Computed values

Y2RhZn (No. 11) / r2SCAN meta-GGA / avg. Bader charge (Y) 1.55 e / avg. Bader charge (Rh) -2.08 e / avg. Bader charge (Zn) -1.02 e